1. baddeleyite-type HfO2, yttrium dopant on a hafnium site complexed with an aluminum dopant on a hafnium site: HSE06 hybrid DFT (remark: the host may rearrange around Al_Hf–Y_Hf(0)) binding energy (positive if they attract) (between neutral defects) 1.71 eV
2. beta-Ga2O3 in C2/m, zirconium dopant on a gallium site complexed with a lithium dopant on a gallium site: PBE0 binding energy (positive if they attract) (Li_Ga(+1) + Zr_Ga(+1) → Li_Ga–Zr_Ga(+2)) -0.17 eV, binding energy (positive if they attract) (Li_Ga(0) + Zr_Ga(+1) → Li_Ga–Zr_Ga(+1)) 0.21 eV, binding energy (positive if they attract) (Li_Ga(-1) + Zr_Ga(+1) → Li_Ga–Zr_Ga(0)) 0.77 eV, binding energy (positive if they attract) (Li_Ga(-2) + Zr_Ga(+1) → Li_Ga–Zr_Ga(-1)) 1.19 eV
3. diamond cubic Si in Fd-3m, substitutional tellurium dopant complexed with a substitutional bismuth dopant: HSE06 hybrid DFT binding energy (positive if they attract) (Fermi level at the valence band's top) -0.83 eV, binding energy (positive if they attract) (Fermi level at mid-gap) 0.09 eV, binding energy (positive if they attract) (Fermi level at the conduction band's bottom) 0.74 eV, binding energy (positive if they attract) (between neutral defects) 0.74 eV
4. 2H-WS2 in P6_3/mmc, oxygen dopant on a sulfur site complexed with a carbon dopant on a sulfur site: HSE06 hybrid DFT (remark: C_S–O_S(-1) has its parts in two layers) binding energy (positive if they attract) (C_S(-1) + O_S(0) → C_S–O_S(-1)) -0.03 eV
5. α-Al2O3 in R-3c, fluorine dopant on an oxygen site complexed with a fluorine dopant on an oxygen site: HSE06 hybrid DFT binding energy (positive if they attract) (F_O(+1) + F_O(+1) → F_O–F_O(+2)) -0.40 eV, binding energy (positive if they attract) (F_O(-1) + F_O(+1) → F_O–F_O(0)) 1.44 eV, binding energy (positive if they attract) (F_O(-1) + F_O(-1) → F_O–F_O(-2)) 1.00 eV
6. cubic InP in F-43m, silicon dopant on an indium site complexed with a cadmium dopant on an indium site: r2SCAN meta-GGA binding energy (positive if they attract) (Cd_In(-1) + Si_In(+1) → Cd_In–Si_In(0)) 0.32 eV
7. quartz (SiO2) in P3_221, vacancy on the silicon sublattice complexed with a fluorine dopant on an oxygen site: r2SCAN meta-GGA binding energy (positive if they attract) (F_O(+1) + v_Si(0) → F_O–v_Si(+1)) 3.04 eV, binding energy (positive if they attract) (F_O(+1) + v_Si(-1) → F_O–v_Si(0)) 4.58 eV
8. wurtzite AlN in P6_3mc, carbon dopant on a nitrogen site complexed with a beryllium dopant on an aluminum site: r2SCAN meta-GGA binding energy (positive if they attract) (Be_Al(0) + C_N(0) → Be_Al–C_N(0)) 1.02 eV, binding energy (positive if they attract) (Be_Al(-1) + C_N(0) → Be_Al–C_N(-1)) 0.36 eV, binding energy (positive if they attract) (Be_Al(-1) + C_N(-1) → Be_Al–C_N(-2)) -0.82 eV